Computed values

| compound | space group | theory | remark | result |
|---|---|---|---|---|
| hexagonal NbCo6Ge3Si3 | P6mm, #183 | PBEsol | - | unit cell volume 156.0 Å³; number of atoms in the cell 13 |
| monoclinic Sc4AgAl | C2/m, #12 | r2SCAN | - | unit cell volume (Z = 2) 258.2 Å³ |
| orthorhombic Mg2Rh2Ge | Immm, #71 | r2SCAN | - | unit cell volume (10 atoms) 168.3 Å³; volume per atom 16.83 Å³ |
| orthorhombic LiNd4AgO8 | Cmmm, #65 | r2SCAN | - | unit cell volume (Z = 2) 391.2 Å³ |
| In4GaAs5 | Imm2 | r2SCAN | - | unit cell volume 545.7 Å³; number of atoms in the cell 20; volume per atom 27.28 Å³ |
| rhombohedral Eu3Au2 | R-3, #148 | r2SCAN | - | unit cell volume (hexagonal axes, 45 atoms) 1337 Å³ |
| tetragonal Hf5Zn2Al | I4/mmm, #139 | r2SCAN | - | unit cell volume 303.9 Å³; number of formula units Z 2; volume per atom 18.99 Å³ |
| monoclinic PdPt2AsTe | P21/m, #11 | PBEsol | - | unit cell volume (10 atoms) 187.8 Å³ |
| Sc2Si2Se | P-6m2 | r2SCAN | - | unit cell volume (Z = 1) 93.30 Å³ |
| chalcopyrite LiGaSe2 | - | N12 | - | unit cell volume (16 atoms) 369.3 Å³; volume per atom 23.08 Å³ |
| monoclinic Ge4SOSeTe | Pm, #6 | rVV10 | - | unit cell volume 191.9 Å³; number of atoms in the cell 8 |
| tetragonal Pb2CO2 | I-4m2, #119 | MACE-MPA-0+D3(BJ) (machine-learned potential) | - | unit cell volume (Z = 2) 168.1 Å³ |
| tetragonal NaMgAs | P4/nmm, #129 | PET-OMat-S+D3(BJ) (machine-learned potential) | - | unit cell volume (Z = 2) 132.1 Å³ |
| monoclinic K2GaScO4 | P2/m, #10 | r²SCAN+rVV10 | - | unit cell volume (8 atoms) 101.9 Å³ |
| monoclinic Mg3AuIn | C2/m, #12 | r2SCAN | - | unit cell volume 430.6 Å³; number of formula units Z 4; volume per atom 21.53 Å³ |
| trigonal Al2B2P3As | P3m1, #156 | OFR2 | - | unit cell volume (8 atoms) 131.3 Å³ |
| monoclinic InGa3O6 | Cm, #8 | MACE-MPA-0 (machine-learned potential) | - | unit cell volume 244.9 Å³; number of formula units Z 2 |
| rhombohedral Rb3TaSeTe3 | R3m, #160 | PBEsol | - | unit cell volume (hexagonal axes, 24 atoms) 960.0 Å³ |
| Co2Sn2Ge | P-3m1 | SevenNet-0 (machine-learned potential) | doubtful: it relaxed to a cell whose proportions differ from the given one's by over 8% | unit cell volume (Z = 1) 84.77 Å³; volume per atom 16.95 Å³ |
| Sn3BiTe4 | R-3m | PBEsol | - | unit cell volume (hexagonal axes, Z = 3) 751.6 Å³; volume per atom 31.32 Å³ |
| rhombohedral PbF3 | R-3, #148 | r2SCAN | - | unit cell volume (hexagonal axes) 332.4 Å³; number of formula units Z 6 |
| monoclinic GaAl7Sb2As6 | Pm, #6 | r2SCAN | - | unit cell volume 390.4 Å³; number of formula units Z 1 |
| rhombohedral MgSnO3 | R32, #155 | r2SCAN | - | unit cell volume (hexagonal axes) 337.4 Å³; number of formula units Z 6 |
| Au2ZnSnSe4 | I-42m | PET-OMat-S (machine-learned potential) | - | unit cell volume 431.9 Å³; number of atoms in the cell 16; volume per atom 27.00 Å³ |